Calculated properties

DFT-PBEsol gives Mg₂Zn₂S₃Se (space group Pm, monoclinic) (+0.8% uniaxial strain parallel to [010]) a lowest ω_opt(Γ) (< 0 if imaginary) of 63.10 1/cm, an average high-frequency dielectric constant of 5.258 and a directionally averaged long-wavelength refractive index of 2.293.

rVV10 gives lead tetrachloride (PbCl₄) (space group I4̄2m, tetragonal) (under 1.5 GPa) a lowest ω_opt(Γ) (< 0 if imaginary) of 57.89 1/cm.